First-principles data

DFT (PBEsol) predicts that Ba6S5Te (space group C2/m) has a cell volume (24 atoms) of 800.2 Å³.
r2SCAN+rVV10 gives Mn3In2Ga2Al2Te12 (space group Pmm2, orthorhombic) a cell volume V (Z = 1) of 682.1 Å³.
PET-MAD-S 1.6 (machine-learned potential) gives NaScS2 (space group R3m) a unit cell volume (hexagonal axes) of 245.9 Å³ and a number of formula units Z of 3.
r2SCAN meta-GGA gives TiMoNi (space group I4mm, tetragonal) a volume of the conventional unit cell of 83.63 Å³, a number of atoms in the cell of 6 and a volume per atom of 13.94 Å³.
DFT-LDA predicts that Ni2AgCuIn2 (space group P3m1, trigonal) has a unit cell volume (Z = 1) of 86.68 Å³.
r2SCAN meta-GGA predicts that Pt2In2O7 (space group Fd-3m) has a unit-cell volume (Z = 8) of 997.9 Å³.
vdW-DF3-opt2 gives NaLuS2 (space group R-3m) a cell volume (hexagonal axes) of 255.4 Å³ and a number of atoms in the cell of 12.
r2SCAN+U predicts that K2Fe2NpO6 (space group Cm, monoclinic) has a conventional cell volume (22 atoms) of 330.4 Å³.
r2SCAN meta-GGA predicts that GeC (space group Ama2, orthorhombic) has a conventional cell volume (16 atoms) of 258.1 Å³.
EAM (force field) predicts that Ti3MoPt (space group Cmcm) has a conventional cell volume (20 atoms) of 335.7 Å³.
DFT (PBE) gives ZrSn2GeSi2N8 (space group Pm) a unit cell volume (Z = 1) of 197.9 Å³.
r2SCAN meta-GGA gives Sc3Pt2In3 (space group P-62m, hexagonal) a volume of the unit cell (Z = 1) of 161.8 Å³ and a volume per atom of 20.23 Å³.
DFT-LDA gives Al2AsP (space group P4/mmm) a conventional cell volume (4 atoms) of 66.89 Å³ and a volume per atom of 16.72 Å³.
B1WC predicts that CaTiIrAl (space group F-43m, cubic) has a unit cell volume (16 atoms) of 261.5 Å³.
MACE-MPA-0 (machine-learned potential) gives ScLaSi2O7 (space group C2, monoclinic) a cell volume (22 atoms) of 287.4 Å³ and a volume per atom of 13.06 Å³.
r2SCAN meta-GGA predicts that IrPtZn6 (space group Fmmm, orthorhombic) has a unit cell volume of 449.0 Å³ and a number of formula units Z of 4.
r2SCAN+U predicts that Rb2GaPuCl6 (space group P2_1/c, monoclinic) has a unit-cell volume (20 atoms) of 655.2 Å³.
HSEsol gives Sr4SbAs (space group Cmcm, orthorhombic) a conventional cell volume of 821.1 Å³ and a number of atoms in the cell of 24.
r2SCAN+rVV10 gives K2(HF)3(HF2)F·H2O (space group C2/m) a cell volume (60 atoms) of 717.0 Å³.
PW91 predicts that Bi2O2Se (space group I4/mmm) has a volume of the conventional unit cell of 190.3 Å³ and a number of formula units Z of 2.
DFT (PBEsol) gives AgHg2InS4 (space group I-42m, tetragonal) a unit cell volume (16 atoms) of 393.6 Å³.
HSEsol predicts that chalcopyrite LiInTe2 (space group I-42d) has a cell volume of 514.2 Å³ and a number of formula units Z of 4.
r2SCAN0 predicts that SrMo2O4 (space group I4_1/amd, tetragonal) has a unit cell volume (Z = 4) of 367.7 Å³.
r2SCAN meta-GGA gives Co6SiGe3 (space group Cm, monoclinic) a unit cell volume of 243.6 Å³, a number of atoms in the cell of 20 and a volume per atom of 12.18 Å³.
DFT (PBEsol) predicts that AuCu3In2 (space group P-6m2, hexagonal) has a volume of the conventional unit cell of 96.42 Å³ and a number of atoms in the cell of 6.
r2SCAN meta-GGA predicts that Heusler PrAu2In has a volume of the conventional unit cell of 362.4 Å³ and a number of formula units Z of 4.
HSE06+D3 gives B33 HfPt a volume of the unit cell of 143.3 Å³ and a number of formula units Z of 4.
DFT-LDA predicts that Ti4MoWP4 (space group P4/m, tetragonal) has a volume of the unit cell (10 atoms) of 135.7 Å³ and a volume per atom of 13.57 Å³.
r2SCAN+rVV10 gives LiCuO2 (space group P3m1) a conventional cell volume of 36.76 Å³ and a number of atoms in the cell of 4.
r2SCAN meta-GGA gives Pt2FePd5 (space group I4/mmm) a cell volume V of 236.2 Å³ and a number of atoms in the cell of 16.
r2SCAN+U predicts that BaMnO3 (space group P63cm) has a unit cell volume (Z = 6) of 413.7 Å³ and a volume per atom of 13.79 Å³.
DFT (PBEsol) predicts that Y4Au2MgGa (space group C2/m, monoclinic) has a cell volume (16 atoms) of 372.3 Å³.